Calculated properties

Q: What does HSE06 hybrid DFT give for V_Nb in tetragonal NbYO4?
A: The (-/2-) CTL above the VBM is 2.24 eV and the (-/2-) CTL below the CBM is 3.22 eV.

Task: estimate the HSE06 hybrid DFT result for H_i in glassy O-Si-N (36.4 at.% Si and 18.2 at.% N, balance O) (arithmetic mean over sites) (remark: this method failed its lab check in oxides; a learned potential made the glass; HSE06 spreads holes too much in silica).
Answer: (+/-) CTL above the VBM 2.98 eV and (+/-) CTL below the CBM 2.47 eV

Task: estimate the r²SCAN with HSE06 band edges result for N_C in rhombohedral B4C in #166 (6c lattice site at (0, 0, 0.11) in reduced coordinates).
Answer: (+/0) CTL above the VBM 1.55 eV and (+/0) CTL below the CBM 0.98 eV

Task: estimate the HSE06 hybrid DFT result for Cd_i in ordered Mg0.5Cd0.5Te in #160 (remark: further charges may be stable).
Answer: (2+/+) CTL above the VBM 1.65 eV, (2+/+) CTL below the CBM 0.57 eV, (+/0) CTL above the VBM 1.81 eV and (+/0) CTL below the CBM 0.41 eV

Q: What does DD-RSH-CAM give for Sr on Ag's site in KAgHfTe2Se in P21/m?
A: The (+/0) CTL above the VBM is 0.76 eV and the (+/0) CTL below the CBM is 0.03 eV.

Q: What does r²SCAN+rVV10 with HSE06 band edges give for Al_Mg in ordered Mg0.2Cd0.8Te in #119?
A: The (+/0) CTL above the VBM is 1.84 eV and the (+/0) CTL below the CBM is 0.02 eV.

Task: estimate the HSE06 hybrid DFT result for V_Te in ordered Mg0.5Zn0.5Te0.5Se0.5 in #160 (remark: further charges may be stable).
Answer: (2+/0) CTL above the VBM 1.20 eV, (2+/0) CTL below the CBM 1.34 eV, (0/2-) CTL above the VBM 2.05 eV and (0/2-) CTL below the CBM 0.48 eV

Q: What does r2SCAN meta-GGA give for the (Nb_Mo–V_S) defect complex in molybdenite (MoS2) in #194?
A: The (-/2-) CTL above the VBM is 1.13 eV.